Simulation summary

Formula & Space group & Theory & Remark & Result \\
\hline
rhombohedral KO$_8$P$_2$Sb & R$\bar{3}$ & DFT-r2SCAN & - & band-gap shift per unit pressure 1.7 meV/GPa; theoretical volume deformation potential of the band gap a$_V$ -0.04 eV; theoretical direct band gap deformation potential ∂E$_g$,dir/∂ln V -0.63 eV; modulus of hydrostatic compression 22.6 GPa \\
monoclinic Ag$_2$BaGeSSe$_3$ & Cm & r²SCAN+rVV10 & - & m$_h$* along b 0.38 m_0; effective hole mass along a direction tilted 5° from the normal to the a–b plane 0.40 m_0; hole effective mass at 5 degrees from the crystallographic a direction 0.84 m_0 \\
tetragonal OOsPY & P4/nmm & DFT-r2SCAN & - & absorptive part of the interband relative permittivity at 0.5 eV 3.6; absorptive part of the interband relative permittivity at 0.75 eV 3.2; absorptive part of the interband relative permittivity at 1 eV 4.0; absorptive part of the interband relative permittivity at 1.25 eV 3.9; absorptive part of the interband relative permittivity at 1.5 eV 3.8; absorptive part of the interband relative permittivity at 2 eV 11 \\
hexagonal CuDyPb & P6$_3$/mmc & DFT-r2SCAN & - & wavelength of the dip in reflectivity 460 nm; R at the reflectance dip 39 % \\
Cu8As & I4/mmm & DFT-r2SCAN & - & mean atoms-in-molecules (AIM) basin volume for Cu 11.5 Å3; mean atoms-in-molecules (AIM) basin volume for As 16.1 Å3 \\
monoclinic Ag$_9$BaZn$_3$ & C2/m & DFT-r2SCAN & - & reflectance at a wavelength of 450 nm 73 %; reflectance at a wavelength of 550 nm 78 %; reflectance at a wavelength of 633 nm 80 %; reflectance at a wavelength of 650 nm 80 % \\
Co(0001) on GeO2(110) (rutile structure) & - & r²SCAN+rVV10 & this method failed a lab check: a work of adhesion's change between two substrates & separation work 1.58 J/m2; min(W$_{sep}$, 2γ_metal) 1.58 J/m2; contact angle θ 112 deg \\
monoclinic AuLa$_2$PdPt & P2$_1$/m & DFT-r2SCAN & - & density of states at the Fermi level with spin-orbit coupling 0.63 per eV per atom \\